monoclinic ditungsten trinitride (W$_{2}$N$_{3}$) (space group Cm, no. 8), interstitial carbon (C$_\text{i}$)
functional: DFT (r2SCAN)
C binding energy (one added atom): -3.99 eV
ΔV on adding one C atom: 7.1 Å3
change in total magnetization of the cell upon insertion of one C atom: 0.00 μB